DFT results

Q: What does optB86b-vdW give for Ba<sub>8</sub>O<sub>7</sub> (Fm-3m)?
A: The V/N is 22.5 Å^3/atom.

Q: What does r2SCAN+U+rVV10 give for RbGeVBr<sub>6</sub> (P312)?
A: The saturation magnetic polarisation J<sub>s</sub> is 0.076 T.

Task: estimate the DFT-r2SCAN result for CaPdCl5 (C2/c).
Answer: formation enthalpy -1.49 eV atom⁻¹

Q: What does r2SCAN+rVV10 shifted to the HSE06 gap give for C<sub>6</sub>H<sub>18</sub>MnN<sub>4</sub>Se<sub>3</sub>Sn (P-1)?
A: The refractive index at 589 nm for light polarized at 42° to a is 2.00, the index of refraction at 589 nm for light polarized 34° from the c-axis is 2.09 and the refractive index at 589 nm for light polarized at 52° to a is 2.12.